Computed values

When Zr3HfTi2Pd6 [Cmmm] is calculated with PBEsol, the conventional cell volume (24 atoms) is 409.5 Å³ and the volume per atom is 17.06 Å³.